We ran r2SCAN fit to orders on MnAsO4 in C2/c (transition: Curie) and found that its Curie-Weiss temperature by the fit to orders is 33 K, its magnon bandwidth by the fit to orders is 8 meV and its spin-wave stiffness by the fit to orders is 13 meV Å². When zirconium vanadium fluoride (ZrVF6) in Fm-3m (transition: Néel) is calculated with r2SCAN+U fit to orders, the Curie-Weiss temperature by the fit to orders is -23 K. We ran r2SCAN+U fit to orders on brownmillerite-type Sr2MnAlO5 (transition: Néel) and found that its Curie-Weiss temperature by the fit to orders is -94 K, its magnon bandwidth by the fit to orders is 12 meV and its magnon speed by the fit to orders is 5.1 km/s. When cesium cobalt chloride (CsCoCl3) in P6_3/mmc is calculated with r2SCAN+U+rVV10 fit to orders, the Curie-Weiss temperature by the fit to orders is -32 K. As measured, it has a Curie-Weiss temperature of -100 K. When Cs2Cr2Cl5F in Cc (transition: Néel) is calculated with r2SCAN+U+rVV10 fit to orders, the Curie-Weiss temperature by the fit to orders is 59 K, the magnon bandwidth by the fit to orders is 36 meV and the magnon speed by the fit to orders is 5.8 km/s. When rubidium manganese sulfide (Rb2Mn3S4) in Ibam (transition: Néel) is calculated with r2SCAN fit to orders, the Curie-Weiss temperature by the fit to orders is -1842 K. When VO(OH) in Pc (transition: Néel) is calculated with r2SCAN+U fit to orders, the Curie-Weiss temperature by the fit to orders is 85 K, the magnon bandwidth by the fit to orders is 96 meV and the magnon speed by the fit to orders is 13.1 km/s. We ran r2SCAN+rVV10 fit to orders on Li4MnO4F in I-4 (transition: Curie) and found that its Curie-Weiss temperature by the fit to orders is 17 K, its magnon bandwidth by the fit to orders is 11 meV and its spin-wave stiffness by the fit to orders is 14 meV Å². We ran r2SCAN+U fit to orders on cesium cobalt oxide (CsCoO2) in I-42d (transition: Néel) and found that its Curie-Weiss temperature by the fit to orders is -1249 K, its magnon bandwidth by the fit to orders is 150 meV and its magnon speed by the fit to orders is 51.8 km/s.